DFT (r2SCAN) run on schreibersite (Fe2NiP) finished: Fermi-level DOS projected onto Fe 3d orbitals (per eV per Fe atom) = 0.60, Fermi-level DOS projected onto Ni 3d orbitals (per eV per Ni atom) = 0.40, Fermi-level DOS projected onto P 3p orbitals (per eV per P atom) = 0.19
DFT (r2SCAN) run on Ge2RhZr6 (P-62m, #189) finished: Fermi-level DOS projected onto Zr 4d orbitals (per eV per Zr atom) = 1.31, Fermi-level DOS projected onto Rh 4d orbitals (per eV per Rh atom) = 0.52, Fermi-level DOS projected onto Ge 4s orbitals (per eV per Ge atom) = 0.014, Fermi-level DOS projected onto Ge 4p orbitals (per eV per Ge atom) = 0.33
DFT (r2SCAN) run on Ba3In4 (Immm, #71) finished: Fermi-level DOS projected onto Ba 5d orbitals (per eV per Ba atom) = 0.13, Fermi-level DOS projected onto In 5s orbitals (per eV per In atom) = 0.012, Fermi-level DOS projected onto In 5p orbitals (per eV per In atom) = 0.10
DFT (r2SCAN) run on P2Ru2Y (I4/mmm, #139) finished: Fermi-level DOS projected onto Y 4d orbitals (per eV per Y atom) = 0.45, Fermi-level DOS projected onto Ru 4d orbitals (per eV per Ru atom) = 0.46, Fermi-level DOS projected onto P 3p orbitals (per eV per P atom) = 0.14
DFT (r2SCAN) run on Mg2InGa4 (P1) finished: Fermi-level DOS projected onto In 5s orbitals (per eV per In atom) = 0.088, Fermi-level DOS projected onto In 5p orbitals (per eV per In atom) = 0.28, Fermi-level DOS projected onto Ga 4s orbitals (per eV per Ga atom) = 0.062, Fermi-level DOS projected onto Ga 4p orbitals (per eV per Ga atom) = 0.29
DFT (r2SCAN) run on Ba2Si6Sr (P6/mmm, #191) finished: Fermi-level DOS projected onto Ba 5d orbitals (per eV per Ba atom) = 0.54, Fermi-level DOS projected onto Sr 4d orbitals (per eV per Sr atom) = 0.46, Fermi-level DOS projected onto Si 3p orbitals (per eV per Si atom) = 0.35
DFT (r2SCAN) run on Pt9ZnGa2 (P4/mmm) finished: Fermi-level DOS projected onto Pt 5d orbitals (per eV per Pt atom) = 0.82, Fermi-level DOS projected onto Zn 3d orbitals (per eV per Zn atom) = 0.015, Fermi-level DOS projected onto Ga 4s orbitals (per eV per Ga atom) = 0.18, Fermi-level DOS projected onto Ga 4p orbitals (per eV per Ga atom) = 0.12
DFT (r2SCAN) run on Co3Ir2 (R-3m, #166) finished: Fermi-level DOS projected onto Co 3d orbitals (per eV per Co atom) = 1.04, Fermi-level DOS projected onto Ir 5d orbitals (per eV per Ir atom) = 0.75
DFT (r2SCAN) run on Ca2Cu3Ge4Rh (P-4m2, #115) finished: Fermi-level DOS projected onto Ca 3d orbitals (per eV per Ca atom) = 0.35, Fermi-level DOS projected onto Rh 4d orbitals (per eV per Rh atom) = 0.90, Fermi-level DOS projected onto Cu 3d orbitals (per eV per Cu atom) = 0.13, Fermi-level DOS projected onto Ge 4s orbitals (per eV per Ge atom) = 0.058, Fermi-level DOS projected onto Ge 4p orbitals (per eV per Ge atom) = 0.42
DFT (r2SCAN) run on La2Ni3Si5 (Ibam, #72) finished: Fermi-level DOS projected onto La 5d orbitals (per eV per La atom) = 0.28, Fermi-level DOS projected onto La 4f orbitals (per eV per La atom) = 0.074, Fermi-level DOS projected onto Ni 3d orbitals (per eV per Ni atom) = 0.33, Fermi-level DOS projected onto Si 3p orbitals (per eV per Si atom) = 0.19
DFT (r2SCAN) run on ordered In3.75Ga0.25Sn (P4/mmm, #123) finished: Fermi-level DOS projected onto In 5s orbitals (per eV per In atom) = 0.12, Fermi-level DOS projected onto In 5p orbitals (per eV per In atom) = 0.22, Fermi-level DOS projected onto Ga 4s orbitals (per eV per Ga atom) = 0.091, Fermi-level DOS projected onto Ga 4p orbitals (per eV per Ga atom) = 0.27, Fermi-level DOS projected onto Sn 5s orbitals (per eV per Sn atom) = 0.073, Fermi-level DOS projected onto Sn 5p orbitals (per eV per Sn atom) = 0.39
DFT (r2SCAN) run on C2TaY2 (C2/c, #15) finished: Fermi-level DOS projected onto Y 4d orbitals (per eV per Y atom) = 0.57, Fermi-level DOS projected onto Ta 5d orbitals (per eV per Ta atom) = 0.46, Fermi-level DOS projected onto C 2p orbitals (per eV per C atom) = 0.080
DFT (r2SCAN) run on PdTi (P4/mmm, #123) finished: Fermi-level DOS projected onto Ti 3d orbitals (per eV per Ti atom) = 1.17, Fermi-level DOS projected onto Pd 4d orbitals (per eV per Pd atom) = 0.25
DFT (r2SCAN) run on YRu2RhB (P4/mmm) finished: Fermi-level DOS projected onto Y 4d orbitals (per eV per Y atom) = 0.31, Fermi-level DOS projected onto Ru 4d orbitals (per eV per Ru atom) = 0.76, Fermi-level DOS projected onto Rh 4d orbitals (per eV per Rh atom) = 0.40, Fermi-level DOS projected onto B 2p orbitals (per eV per B atom) = 0.19
DFT (r2SCAN) run on Au2InZn (P21/m, #11) finished: Fermi-level DOS projected onto Au 5d orbitals (per eV per Au atom) = 0.092, Fermi-level DOS projected onto Zn 3d orbitals (per eV per Zn atom) = 0.006, Fermi-level DOS projected onto In 5s orbitals (per eV per In atom) = 0.18, Fermi-level DOS projected onto In 5p orbitals (per eV per In atom) = 0.34
DFT (r2SCAN) run on Ni12P7Sc2 (P-6, #174) finished: Fermi-level DOS projected onto Sc 3d orbitals (per eV per Sc atom) = 0.58, Fermi-level DOS projected onto Ni 3d orbitals (per eV per Ni atom) = 0.58, Fermi-level DOS projected onto P 3p orbitals (per eV per P atom) = 0.31
DFT (r2SCAN) run on ordered IrGa0.25Al0.75 (P4/mmm, #123) finished: Fermi-level DOS projected onto Ir 5d orbitals (per eV per Ir atom) = 0.30, Fermi-level DOS projected onto Ga 4s orbitals (per eV per Ga atom) = 0.007, Fermi-level DOS projected onto Ga 4p orbitals (per eV per Ga atom) = 0.071, Fermi-level DOS projected onto Al 3p orbitals (per eV per Al atom) = 0.065
DFT (r2SCAN) run on CaIn4Sn (Cmcm) finished: Fermi-level DOS projected onto Ca 3d orbitals (per eV per Ca atom) = 0.34, Fermi-level DOS projected onto In 5s orbitals (per eV per In atom) = 0.090, Fermi-level DOS projected onto In 5p orbitals (per eV per In atom) = 0.36, Fermi-level DOS projected onto Sn 5s orbitals (per eV per Sn atom) = 0.075, Fermi-level DOS projected onto Sn 5p orbitals (per eV per Sn atom) = 0.43
DFT (r2SCAN) run on GaRuTaV (F-43m, #216) finished: Fermi-level DOS projected onto Ta 5d orbitals (per eV per Ta atom) = 0.15, Fermi-level DOS projected onto V 3d orbitals (per eV per V atom) = 0.16, Fermi-level DOS projected onto Ru 4d orbitals (per eV per Ru atom) = 0.051, Fermi-level DOS projected onto Ga 4s orbitals (per eV per Ga atom) = 0.010, Fermi-level DOS projected onto Ga 4p orbitals (per eV per Ga atom) = 0.021
DFT (r2SCAN) run on Mg3AgZn2 (Cmmm) finished: Fermi-level DOS projected onto Ag 4d orbitals (per eV per Ag atom) = 0.024, Fermi-level DOS projected onto Zn 3d orbitals (per eV per Zn atom) = 0.004
r2SCAN+rVV10 run on GeSeTe (P21/m, #11) finished: Fermi-level DOS projected onto Ge 4s orbitals (per eV per Ge atom) = 0.008, Fermi-level DOS projected onto Ge 4p orbitals (per eV per Ge atom) = 0.014, Fermi-level DOS projected onto Te 5s orbitals (per eV per Te atom) = 0.002, Fermi-level DOS projected onto Te 5p orbitals (per eV per Te atom) = 0.038, Fermi-level DOS projected onto Se 4p orbitals (per eV per Se atom) = 0.018
DFT (r2SCAN) run on VNi6Rh2 (C2/m) finished: Fermi-level DOS projected onto V 3d orbitals (per eV per V atom) = 0.67, Fermi-level DOS projected onto Ni 3d orbitals (per eV per Ni atom) = 0.81, Fermi-level DOS projected onto Rh 4d orbitals (per eV per Rh atom) = 0.56
DFT (r2SCAN) run on La2Pt3Y2 (I213, #199) finished: Fermi-level DOS projected onto La 5d orbitals (per eV per La atom) = 1.00, Fermi-level DOS projected onto La 4f orbitals (per eV per La atom) = 0.14, Fermi-level DOS projected onto Y 4d orbitals (per eV per Y atom) = 0.83, Fermi-level DOS projected onto Pt 5d orbitals (per eV per Pt atom) = 0.14
DFT (r2SCAN) run on AsNbSc (Pnma, #62) finished: Fermi-level DOS projected onto Sc 3d orbitals (per eV per Sc atom) = 0.51, Fermi-level DOS projected onto Nb 4d orbitals (per eV per Nb atom) = 0.57, Fermi-level DOS projected onto As 4s orbitals (per eV per As atom) = 0.006, Fermi-level DOS projected onto As 4p orbitals (per eV per As atom) = 0.055